Computed values

Compound, Symmetry, Theory, Total spin moment [μB per formula unit]
MgGe4Te2, R-3m, HSE06+D3, 0.00